Formula  Case  Theory  Remark  E$_{f}$ (q = 0) [eV]  E$_{f}$ (q = -1) [eV]  E$_{f}$ (q = -2) [eV]
a-Si$_{2}$N$_{2}$O  Eu-on-Si substitution (EuSi), mean over sites, Fermi level at the valence band's top, against distorted bcc Eu and Si  DFT-r2SCAN  the same calculation in HSE06 failed its lab check in oxides; a learned potential made the glass  2.55  3.29  6.12